HfSi2 (Fm-3m) by DFT-r2SCAN → unit cell volume (Z = 4) 242.4 Å³
FeCu3 (P4/mmm) by DFT-r2SCAN → volume of the unit cell (Z = 1) 47.24 Å³
Ru5V2W (Fmm2) by BEEF-vdW → cell volume V 454.2 Å³, number of formula units Z 4, volume per atom 14.19 Å³
Pd3KP4 (P6/mmm) by DFT-r2SCAN → cell volume V 176.8 Å³, number of formula units Z 1